Computed values

Formula  Space group  Theory  Remark  Result
Pd-Ag-Au compound Pd₄Ag₃Au  I4/mmm  r²SCAN  -  unit cell volume 256.6 Å³; number of formula units Z 2
scandium platinum tin germanide Sc₈Pt₆SnGe  Fmm2  r²SCAN  -  unit cell volume 1235 Å³; number of formula units Z 4
CoPS  Pmn2₁  PET-OMat-S (machine-learned potential)  -  unit cell volume 81.55 Å³; number of atoms in the cell 6; volume per atom 13.59 Å³
lithium magnesium germanide Li₂MgGe  F4̄3m  PET-OMat-S (machine-learned potential)  -  unit cell volume 267.5 Å³; number of formula units Z 4; volume per atom 16.72 Å³
MgSeO₄  Cmcm  HSE06  -  unit cell volume 572.6 Å³; number of formula units Z 8; volume per atom 11.93 Å³
AgAlSi2O6  C2/c  HSE06  -  unit cell volume 419.6 Å³; number of atoms in the cell 40; volume per atom 10.49 Å³
Ti2Al2WRu3  P4mm  r²SCAN  -  unit cell volume (Z = 1) 114.7 Å³; volume per atom 14.33 Å³
lutetium gallium oxide Lu₄Ga₂O₉  P2₁/c  HSE06  -  unit cell volume 805.2 Å³; number of formula units Z 4
La-Pd-Ga-Zn compound LaPdGaZn  R3m  PBEsol  -  unit cell volume (hexagonal axes, 12 atoms) 245.8 Å³
Ni-Au compound NiAu₇  Fm3̄m  EAM (force field)  -  unit cell volume 522.2 Å³; number of atoms in the cell 32; volume per atom 16.32 Å³
B2 RbF  -  RPBE  -  unit cell volume (2 atoms) 45.28 Å³; volume per atom 22.64 Å³
CdHg₅S₂Se₄  P1  Stillinger-Weber (force field)  -  unit cell volume 324.4 Å³; number of formula units Z 1; volume per atom 27.03 Å³
HfZr3SnO10  R3m  PBEsol  -  unit cell volume (hexagonal axes) 486.9 Å³; number of formula units Z 3; volume per atom 10.82 Å³
cesium lanthanum telluride CsLaTe₂  C2/m  r2SCAN+rVV10  -  unit cell volume (24 atoms) 1021 Å³; volume per atom 42.56 Å³
beryllium sulfide BeS  P4₂/mnm  PET-MAD-S 1.6 (machine-learned potential)  -  unit cell volume 120.2 Å³; number of formula units Z 4
Pb₂Mn₂STe₃  C2/m  MACE-MPA-0 (machine-learned potential)  not the ground state  unit cell volume 440.4 Å³; number of formula units Z 2